Simulation summary

Q: What does r²SCAN+rVV10 give for Au(111) deposited on polar orthorhombic hafnia-structured ZrO2(110) (remark: this method failed a lab check: a work of adhesion's change between two substrates)?
A: The work of separation (WoS) is 1.00 J m⁻², the work of adhesion (capped at twice the metal surface energy) is 1.00 J m⁻² and the equilibrium wetting angle θeq is 101 °.

Q: What does r²SCAN+rVV10 give for P-3m1 BaMg2Bi2(10-11) on Fddd RuGa2(111)?
A: The work of interfacial separation is 1.26 J m⁻², the shortest interatomic distance across the interface is 2.68 Å and the interface dipole is -1.26 eV.